Simulation summary

[DFT-r2SCAN] Co3Zn2 (space group R-3m): states at the Fermi level = 0.55 per eV per atom
[DFT-r2SCAN] Ba3Co2Cu6O24Sr5 (space group Cm): states at the Fermi level = 0.36 per eV per atom
[DFT-r2SCAN] Hf4Fe4Si7 (space group I4/mmm): states at the Fermi level = 0.35 per eV per atom
[DFT-r2SCAN] CrV4Se8 (space group F-43m): states at the Fermi level = 0.66 per eV per atom
[r²SCAN+rVV10] AgCuSn2Te4 (space group Fmm2): states at the Fermi level = 0.21 per eV per atom
[DFT-r2SCAN] NiRuRhPt (space group I-4m2): states at the Fermi level = 0.95 per eV per atom
[DFT-r2SCAN] GaGeNi (space group R-3m): states at the Fermi level = 0.32 per eV per atom
[DFT-r2SCAN] Ba4Mg5Y (space group P4/mmm): states at the Fermi level = 0.80 per eV per atom
[DFT-r2SCAN] Au2SnZn4 (space group P4_2/mnm): states at the Fermi level = 0.32 per eV per atom
[DFT-r2SCAN] Ti3Al2O (space group P4132): states at the Fermi level = 0.37 per eV per atom
[DFT-r2SCAN] La5Rh4 (space group Pnma): states at the Fermi level = 0.58 per eV per atom
[r²SCAN+rVV10] BBaSe3 (space group C2/m): states at the Fermi level = 0.096 per eV per atom
[DFT-r2SCAN] As2Hf3Sb2Ti (space group P3m1): states at the Fermi level = 0.29 per eV per atom
[DFT-r2SCAN] Al2IrMn2PtTi2 (space group P-4m2): states at the Fermi level = 0.38 per eV per atom
[r²SCAN+U+rVV10] AuCl5Fe (space group P-1): states at the Fermi level = 0.041 per eV per atom
[DFT-r2SCAN] MnNi2Pt (space group P4/mmm): states at the Fermi level = 0.47 per eV per atom